DFT results

Crystal; Symmetry; System; Functional; Remark; Result
YBiO4; #13; Cr dopant on a Bi site (CrBi); r2SCAN with HSE06 band edges; further charges may be stable; "unpaired electrons (charge +1) 0.00; unpaired electrons (charge 0) 1"
rocksalt zirconium(IV) carbide; -; -1% [111] uniaxial strain; SG4; -; lowest optical phonon at the zone centre (negative if imaginary) 445.8 cm⁻¹